Formula & Space group & Theory & Result \\
\hline
rhombohedral caesium germanium chloride & R3m, rhombohedral & r2SCAN meta-GGA & unit cell volume (hexagonal axes) 486.9 Å³; number of formula units Z 3 \\
RbPbCl$_3$ (rubidium lead trichloride) & Im-3, cubic & r2SCAN meta-GGA & unit cell volume (Z = 8) 1385 Å³ \\
RbMgH$_3$ (rubidium magnesium hydride) & R-3m, rhombohedral & r2SCAN meta-GGA & unit cell volume (hexagonal axes) 680.2 Å³; number of formula units Z 9; volume per atom 15.12 Å³ \\
FeNiPd7 & Fmm2 & DFT (PBEsol) & unit cell volume (36 atoms) 499.2 Å³ \\
NaPb$_3$ & Pm-3m, cubic & DFT (PBEsol) & unit cell volume 113.5 Å³; number of atoms in the cell 4 \\
Cr$_3$F$_7$ & P2$_1$/m, monoclinic & r²SCAN+U & unit cell volume 259.6 Å³; number of formula units Z 2 \\
BaSrAsH & P6$_3$mc, hexagonal & r²SCAN+rVV10 & unit cell volume 238.9 Å³; number of atoms in the cell 8 \\
InAlO$_3$ & R32, rhombohedral & DFT (PBEsol) & unit cell volume (hexagonal axes) 317.2 Å³; number of atoms in the cell 30 \\